DFT results

With PET-OMat-S (machine-learned potential), we obtain for K2TlGaSe6 (space group Cm) a unit cell volume (20 atoms) of 617.0 Å³.
With HSE06, we obtain for BaAg2Ga3 (space group P6/mmm) a volume of the conventional unit cell of 131.1 Å³, a number of atoms in the cell of 6 and a volume per atom of 21.86 Å³.